Computed values

C₈CsO₂P₄Se₆Ta₁₆ [P-6m2] was studied in r2SCAN, where its net moment per formula unit equals 0.00 μB.

Al₈IrNi₈Si₂ [R3m] was studied in r2SCAN, where its net moment per formula unit equals 0.00 μB.

MnMo₇ [Im-3m] was studied in r2SCAN, where its net moment per formula unit equals 2.30 μB.

Li2CrO4 [R-3] was studied in r²SCAN+U, where its net moment per formula unit equals 0.00 μB.